RbAg3Se2 (space group C2/m); r²SCAN; ΔHf: -0.5 eV atom⁻¹
V6MoFe5 (space group Immm); r²SCAN; ΔHf: -0.1 eV atom⁻¹
PtSr2Br (space group P21/m); r²SCAN+rVV10; ΔHf: -1.4 eV atom⁻¹
Al9PdAg5 (space group R3); r²SCAN; ΔHf: -0.1 eV atom⁻¹
Cs4F3Br (space group Pmmm); vdW-DF-cx; ΔHf: -2.7 eV atom⁻¹
In2Ti4C (space group I41/amd); r²SCAN; ΔHf: -0.5 eV atom⁻¹
C8H12O8Si (space group P-421c); r²SCAN+rVV10; ΔHf: -0.8 eV atom⁻¹
LaAuS2 (space group Pbcm); r²SCAN; ΔHf: -1.6 eV atom⁻¹
Cs4SiTe4 (space group P-43n); r²SCAN+rVV10; ΔHf: -1.0 eV atom⁻¹
VZrS3Te (space group P3m1); rVV10; ΔHf: -1.0 eV atom⁻¹
ScCuOS (space group P4/nmm); DFT-LDA; ΔHf: -2.2 eV atom⁻¹
CuO (space group P4/mbm); r²SCAN; ΔHf: -0.7 eV atom⁻¹ [lab value: CuO (monoclinic, C2/c): formation enthalpy = -155.2 kJ/mol (298 K)]